First-principles data

We ran DFT-r2SCAN on MoFe₂Pt₃ (#123) (remark: other calculations of this phase find no net moment) and found that its magnetic moment is 7.11 μB/formula unit.
We ran DFT-PBEsol on MgFeF₆ (#148) (remark: doubtful: two programs disagree under PBEsol; another spin order may be lower) and found that its magnetic moment is 4.0 μB/formula unit.
When NaInSb₂ (#4) is calculated with r²SCAN+rVV10, the magnetic moment is 0.00 μB/formula unit.
When ScCrB₄ (#55) is calculated with DFT-r2SCAN, the magnetic moment is 0.00 μB/formula unit.
When Au2Sc2SnS4 (Amm2) is calculated with r²SCAN+rVV10, the magnetic moment is 0.00 μB/formula unit.
We ran DFT-r2SCAN on RhPtSi₂ (#11) and found that its magnetic moment is 0.00 μB/formula unit.
We ran DFT-r2SCAN on ditungsten boride (#140) and found that its magnetic moment is 0.00 μB/formula unit.
We ran DFT-r2SCAN on PdH (Fm-3m) and found that its magnetic moment is 0.00 μB/formula unit.
We ran DFT-r2SCAN on Ca2CuFeN2 (P42/mcm) and found that its magnetic moment is 0.00 μB/formula unit.
We ran DFT-r2SCAN on Rb₂TlAsI₆ (#225) and found that its magnetic moment is 0.00 μB/formula unit.
We ran DFT-r2SCAN on Gd₃Si₆N₁₁ (#100) (remark: the magnetic order is undecided) and found that its magnetic moment is 7.0 μB/formula unit.
We ran optB88-vdW on Sr₂FeO₂F₂ (#139) (remark: another spin order may be lower) and found that its magnetic moment is 3.20 μB/formula unit.
We ran DFT (LDA) on Ti₂OTe₂ (#139) and found that its magnetic moment is 0.00 μB/formula unit.
When Co₅O₈ (#216) is calculated with PBEsol+SOC, the magnetic moment is 4.97 μB/formula unit.
When Ba₃O₂(O₂) (#63) is calculated with DFT-r2SCAN, the magnetic moment is 0.00 μB/formula unit.
When Zr3CBi (Cmcm) is calculated with DFT-r2SCAN, the magnetic moment is 0.00 μB/formula unit.